First-principles data

At the DFT-HSE06 level, a F interstitial defect in non-crystalline In–Ga–Zn–O (14.3 at.% In, 14.3 at.% Ga, 14.3 at.% Zn and 57.1 at.% O) (remark: this method failed its lab check; a learned potential made the glass; the carrier often lies away from the defect) shows a standard deviation over sites of the 0/-1 transition level above the valence band edge of 0.36 eV.
At the DFT-HSE06 level, substitutional Bi on the Nb site in non-crystalline Nb–O (28.6 at.% Nb and 71.4 at.% O) (remark: this method failed its lab check; a learned potential made the glass; often metastable) shows a standard deviation over sites of the 0/-1 transition level above the valence band edge of 0.52 eV.
At the DFT-HSE06 level, N vacancy in amorphous Si4O5N2 (remark: this method failed its lab check in oxides; a learned potential made the glass; HSE06 spreads holes too much in silica; often metastable) shows a standard deviation over sites of the +2/+1 transition level above the valence band edge of 0.85 eV.